First-principles data

We ran DFT-PBE on TiAl3-type VPt3 and found that its unit-cell volume is 119.8 Å³ and its number of formula units Z is 2.
We ran PBE+U on Cs3Co3FeO8 in P-4 and found that its unit-cell volume (15 atoms) is 293.6 Å³ and its volume per atom is 19.57 Å³.
We ran DFT-r2SCAN on tetragonal barium tungstate and found that its unit-cell volume (24 atoms) is 404.6 Å³.
We ran rev-vdW-DF2 on orthorhombic P2S3 (diphosphorus trisulfide) in Pnma and found that its unit-cell volume (Z = 4) is 400.1 Å³ and its volume per atom is 20.00 Å³.
When orthorhombic BeClF in P2_12_12_1 is calculated with DFT-r2SCAN, the unit-cell volume is 197.5 Å³ and the number of formula units Z is 4.
We ran DFT-PBEsol on cubic Cs2MnBr6 in Fm-3m and found that its unit-cell volume is 1170 Å³ and its number of atoms in the cell is 36.
We ran DFT-PBE on tetragonal Mg4ZnS5 in I4/m and found that its unit-cell volume is 352.0 Å³ and its number of formula units Z is 2.
We ran PBEsol+D3 on hexagonal AlN (aluminum nitride) in P-6m2 and found that its unit-cell volume is 17.73 Å³ and its number of formula units Z is 1.